formula  space group  method  result
CaMg5In6  Immm  r2SCAN  conventional cell volume (Z = 2) 565.7 Å³; volume per atom 23.57 Å³
calcium nitride fluoride (Ca₂NF)  I4₁/amd  HSE06  unit-cell volume 247.5 Å³; number of formula units Z 4; volume per atom 15.47 Å³
Ba₂YGaTe₅  Cmc2₁  RPBE  cell volume 1389 Å³; number of formula units Z 4
Eu₂MnH₆  P3̄m1  PBEsol  conventional cell volume (Z = 1) 85.46 Å³
TiSb₂O₅  C2/c  r2SCAN  unit cell volume 474.9 Å³; number of atoms in the cell 32
Ca3WInAs5  P63/m  r2SCAN  volume of the unit cell 1530 Å³; number of atoms in the cell 60
Ga₄PAs₃  I4̄2m  r2SCAN  unit cell volume (16 atoms) 353.3 Å³; volume per atom 22.08 Å³
Nb₂Mo₃O₁₄  Imm2  r2SCAN+rVV10  unit cell volume (38 atoms) 502.7 Å³
ditungsten trinitride (W₂N₃)  P6₃/mmc  r2SCAN+rVV10  cell volume 111.3 Å³; number of atoms in the cell 10; volume per atom 11.13 Å³
InGaTeS  Pm  r2SCAN+D3(BJ)  unit cell volume 226.8 Å³; number of formula units Z 2
sc arsenic  -  r2SCAN  unit cell volume (1 atom) 19.83 Å³; volume per atom 19.83 Å³
Sr4ZnTl  P4/mmm  r2SCAN+SOC  volume of the conventional unit cell 233.4 Å³; number of formula units Z 1
LiYbCu₂P₂  P3̄m1  r2SCAN  cell volume 88.50 Å³; number of formula units Z 1
La₂AlCrO₆  P2₁/c  r2SCAN  unit cell volume 226.4 Å³; number of formula units Z 2
Na₂PdSiP₂  Ibam  r2SCAN  volume of the conventional unit cell 433.9 Å³; number of formula units Z 4
YGa2N3  Cm  PET-MAD-S 1.6 (machine-learned potential)  volume of the conventional unit cell (24 atoms) 324.1 Å³